Calculated properties

Formula & Space group & Theory & Formation energy [eV per atom] \\
\hline
BaMn₂O₈P₂ & R3̄ & r2SCAN+U & -2.7 \\
pyrochlore NbO₃Tl & - & r2SCAN & -2.3 \\
Ba₂H₂I₃Na & I4/mmm & r2SCAN & -1.4 \\
BaBiGeMg & I4/mmm & r2SCAN+rVV10 & -0.5 \\
Cu2PO4 & I-42m & r2SCAN & -1.5 \\
GdMgAg & P-62m & r2SCAN & -0.2 \\
lithium niobium nitride (LiNbN₂) & I4₁/amd & r2SCAN & -1.1 \\
calcium ruthenium copper germanide (Ca₂Ru₃CuGe₄) & P4̄m2 & r2SCAN & -0.5 \\
cesium niobium tin antimonide (CsNb₃SnSb₄) & P6/mmm & r2SCAN & -0.4 \\
C₂I₂O₆Pb₂ & P2₁/c & r2SCAN+rVV10 & -1.2 \\
K₂O₅P₂ & P1̄ & r2SCAN & -2.3 \\
Lu4Nb3VO16 & P2 & r2SCAN+rVV10 & -3.4 \\
lithium titanium oxide (Li₃Ti₂O₅) & C2/m & PBEsol & -2.7 \\
GaPSi₂ & R3m & r2SCAN & 0.0 \\
cesium titanium arsenide (Cs₂TiAs₂) & Ibam & r2SCAN+rVV10 & -0.8 \\
GaH₆NO₆P₂ & P6₃ & r2SCAN & -1.4 \\